Compound, Symmetry, Functional, Shear modulus G [GPa], Modulus of elasticity in tension [GPa], ν, Theoretical density [g/cc], Hydrostatic bulk modulus [GPa], Universal anisotropy index A^U
ScMgNiGa, F-43m, r2SCAN, 43.1, 112, 0.30, 5.06, 91.2, 1.9